crystal, symmetry, system, functional, remark, result
tuite (tricalcium phosphate), -, "Ca vacancy, site 6c at 0 0 0.2", HSE06 hybrid DFT, -, (+/0) thermodynamic transition level above the valence band edge 0.34 eV; donor ionization energy (+/0) 7.15 eV; acceptor ionization energy (0/-) 0.77 eV; (0/-) thermodynamic transition level below the conduction band edge 6.72 eV; (-/2-) thermodynamic transition level above the valence band edge 0.84 eV; (-/2-) thermodynamic transition level below the conduction band edge 6.65 eV
BaCa5Te6, C2/m, interstitial Ba, r2SCAN+rVV10 with HSE06 band edges, further charges may be stable, (+/0) thermodynamic transition level above the valence band edge 2.04 eV; donor ionization energy (+/0) 0.22 eV
Hf7ZrO16, P1, "F on O's site, site 1a at 0.19 0.55 0.4", HSE06 hybrid DFT, -, (+/0) thermodynamic transition level above the valence band edge 5.30 eV; donor ionization energy (+/0) 0.61 eV; acceptor ionization energy (0/-) 5.77 eV; (0/-) thermodynamic transition level below the conduction band edge 0.13 eV
cubic ordered ZnSe0.25S0.75, P-43m, S-on-Zn antisite defect, r2SCAN with HSE06 band edges, -, (2+/+) thermodynamic transition level above the valence band edge 0.12 eV; (2+/+) thermodynamic transition level below the conduction band edge 2.91 eV; (+/0) thermodynamic transition level above the valence band edge 0.70 eV; donor ionization energy (+/0) 2.33 eV; acceptor ionization energy (0/-) 1.78 eV; (0/-) thermodynamic transition level below the conduction band edge 1.25 eV